Calculations on RhAl5 (No. 140) with DFT (r2SCAN) yield a magnetic moment of 0.00 μB/formula unit.

With DFT (r2SCAN), we obtain for VFe2Co (Fm-3m) a total spin moment of 5.63 μB per formula unit.